Q: What does MACE-MPA-0 (machine-learned potential) give for V6ZnAu in Pm-3, #200?
A: The cell volume is 112.3 Å³ and the number of formula units Z is 1.

Task: estimate the r2SCAN+rVV10 result for HgCd3Se4 in Pmn21, #31.
Answer: cell volume 457.0 Å³ and number of formula units Z 2

Q: What does LDA give for 1T-titanium diselenide?
A: The cell volume is 60.29 Å³ and the number of atoms in the cell is 3.

Task: estimate the r2SCAN+rVV10 result for Sn3Sb4 in R-3m.
Answer: cell volume (hexagonal axes, Z = 6) 1227 Å³

Task: estimate the GFN1-xTB (tight binding) result for Si4Ge3C in P3m1, #156.
Answer: cell volume (8 atoms) 159.8 Å³

Q: What does r2SCAN give for NaSr2AsO in P4/mmm, #123?
A: The cell volume is 113.8 Å³ and the number of atoms in the cell is 5.

Q: What does rev-vdW-DF2 give for Be2Cd3Se5 in R3m, #160?
A: The cell volume (hexagonal axes, Z = 3) is 722.5 Å³.

Task: estimate the PBEsol result for GaAl3As4 in Pmm2, #25.
Answer: cell volume (8 atoms) 176.1 Å³ and volume per atom 22.02 Å³

Q: What does r2SCAN give for CuInSnGeO6 in R3, #146?
A: The cell volume (hexagonal axes) is 345.8 Å³, the number of atoms in the cell is 30 and the volume per atom is 11.53 Å³.

Task: estimate the optB88-vdW result for cubic barium titanate.
Answer: cell volume (Z = 1) 64.30 Å³ and volume per atom 12.86 Å³

Task: estimate the SevenNet-0 (machine-learned potential) result for Cs6OI4 in R-3c, #167.
Answer: cell volume (hexagonal axes) 3474 Å³ and number of atoms in the cell 66

Q: What does sX-LDA give for InNF in C2/m, #12 (remark: doubtful: it relaxed to a cell whose proportions differ from the given one's by over 8%)?
A: The cell volume (Z = 4) is 240.5 Å³.

Q: What does r2SCAN+rVV10 give for KLi2Cu3P2 in R-3m, #166?
A: The cell volume (hexagonal axes, Z = 3) is 412.8 Å³.

Q: What does HSE06 give for strontium metatantalate in P-31m, #162?
A: The cell volume is 130.2 Å³, the number of formula units Z is 1 and the volume per atom is 14.47 Å³.

Q: What does WC give for Ti3Pt3Ge2Si in I-4m2, #119?
A: The cell volume (Z = 2) is 308.5 Å³.

Task: estimate the PBE+D3(BJ) result for TaW2ReSe8 in P-6m2.
Answer: cell volume (Z = 1) 241.3 Å³ and volume per atom 20.11 Å³

Task: estimate the r2SCAN+rVV10 result for HfFe4Au in F-43m, #216.
Answer: cell volume (24 atoms) 330.8 Å³ and volume per atom 13.78 Å³

Q: What does HSEsol give for BeAl3As3Te in Pmn21, #31?
A: The cell volume (16 atoms) is 357.6 Å³ and the volume per atom is 22.35 Å³.

Task: estimate the PBEsol+D3 result for Cs2AuH5 in I4mm, #107.
Answer: cell volume 344.5 Å³ and number of atoms in the cell 16

Q: What does PET-OMAD-S (machine-learned potential) give for MgScAlTe4 in I-4, #82?
A: The cell volume (14 atoms) is 462.3 Å³.

Q: What does r2SCAN give for Cd3W4Se8Cl6 in P312, #149?
A: The cell volume (21 atoms) is 523.7 Å³ and the volume per atom is 24.94 Å³.

Task: estimate the r2SCAN+U result for tungsten dioxide in P21, #4.
Answer: cell volume 196.4 Å³ and number of formula units Z 6

Q: What does r2SCAN give for Tc2Ir7C in P-6m2, #187?
A: The cell volume (Z = 1) is 133.3 Å³.

Q: What does MACE-MPA-0 (machine-learned potential) give for alpha-Sn in Fd-3m?
A: The cell volume (8 atoms) is 286.4 Å³.